Simulation summary

- MoNbN2 (P-6m2, hexagonal): DFT-r2SCAN unit cell volume 41.84 Å³, number of atoms in the cell 4, volume per atom 10.46 Å³